Computed values

Crystal; Space group; Method; Result
Hf; Pm-3n; SevenNet-l3i5 (machine-learned potential); "conventional cell volume 175.3 Å³; number of atoms in the cell 8"
3R-NbS2; -; rev-vdW-DF2; conventional cell volume (hexagonal axes, 9 atoms) 173.5 Å³